First-principles data

Q: What does r²SCAN give for Sc3RhAl3Si2 (P-62m)?
A: The single-crystal elastic constant C11 is 218 GPa, the single-crystal elastic constant C12 is 58.1 GPa, the single-crystal elastic constant C13 is 73.3 GPa, the single-crystal elastic constant C33 is 218 GPa and the single-crystal elastic constant C44 is 107 GPa.

Task: estimate the r2SCAN+rVV10 result for monoclinic Sn5Te7 (C2/m).
Answer: single-crystal elastic constant C11 42.7 GPa, single-crystal elastic constant C12 28.7 GPa, single-crystal elastic constant C13 20.6 GPa, single-crystal elastic constant C22 66.5 GPa, single-crystal elastic constant C23 22.6 GPa and single-crystal elastic constant C33 38.8 GPa

Task: estimate the r²SCAN result for orthorhombic BiCu3Se4 (Pmn21).
Answer: single-crystal elastic constant C11 85.5 GPa, single-crystal elastic constant C12 52.7 GPa, single-crystal elastic constant C13 50.5 GPa, single-crystal elastic constant C22 81.9 GPa, single-crystal elastic constant C23 49.1 GPa and single-crystal elastic constant C33 99.0 GPa

Task: estimate the r2SCAN+rVV10 result for orthorhombic Rb2MnTe2 (Ibam).
Answer: single-crystal elastic constant C44 3.1 GPa, single-crystal elastic constant C55 8.6 GPa and single-crystal elastic constant C66 4.7 GPa

Task: estimate the r2SCAN+rVV10 result for monoclinic BiIn3Se6 (P21/m).
Answer: single-crystal elastic constant C46 -1.3 GPa

Q: What does r²SCAN give for triclinic Ca6Mg5Al2Si11O36 (P1)?
A: The single-crystal elastic constant C24 is -16.9 GPa, the single-crystal elastic constant C25 is -8.1 GPa, the single-crystal elastic constant C26 is 7.2 GPa, the single-crystal elastic constant C34 is -14.0 GPa, the single-crystal elastic constant C35 is -15.3 GPa and the single-crystal elastic constant C36 is -1.5 GPa.

Task: estimate the r2SCAN+U result for orthorhombic NiSbO2 (C2221).
Answer: single-crystal elastic constant C44 38.3 GPa, single-crystal elastic constant C55 59.3 GPa and single-crystal elastic constant C66 17.6 GPa

Q: What does r²SCAN give for hexagonal YCuAl (P-62m)?
A: The single-crystal elastic constant C11 is 139 GPa, the single-crystal elastic constant C12 is 54.4 GPa, the single-crystal elastic constant C13 is 69.0 GPa, the single-crystal elastic constant C33 is 128 GPa and the single-crystal elastic constant C44 is 66.6 GPa.

Task: estimate the r²SCAN result for orthorhombic Sc3Fe4P4 (Immm).
Answer: single-crystal elastic constant C44 87.5 GPa, single-crystal elastic constant C55 102 GPa and single-crystal elastic constant C66 92.3 GPa

Task: estimate the r2SCAN+rVV10 result for monoclinic CaSn5Te6 (C2/m).
Answer: single-crystal elastic constant C44 46.2 GPa, single-crystal elastic constant C55 46.4 GPa, single-crystal elastic constant C66 30.9 GPa, single-crystal elastic constant C15 -21.4 GPa, single-crystal elastic constant C25 21.6 GPa and single-crystal elastic constant C35 0.0 GPa

Q: What does r2SCAN+U give for orthorhombic Sr3CuFe2O8 (Pmm2)?
A: The single-crystal elastic constant C11 is 273 GPa, the single-crystal elastic constant C12 is 113 GPa, the single-crystal elastic constant C13 is 95.5 GPa, the single-crystal elastic constant C22 is 212 GPa, the single-crystal elastic constant C23 is 63.7 GPa and the single-crystal elastic constant C33 is 226 GPa.

Q: What does r²SCAN give for monoclinic Ca2RuSn2 (C2/m)?
A: The single-crystal elastic constant C11 is 79.6 GPa, the single-crystal elastic constant C12 is 45.2 GPa, the single-crystal elastic constant C13 is 35.1 GPa, the single-crystal elastic constant C22 is 107 GPa, the single-crystal elastic constant C23 is 39.3 GPa and the single-crystal elastic constant C33 is 111 GPa.